First-principles data

Calculations on α-tin(II) selenide (100) in Pnma (Sn-terminated, with Se beneath) with r2SCAN+rVV10 yield a vertical relaxation of surface tin (negative towards the centre of the slab) of -0.04 Å.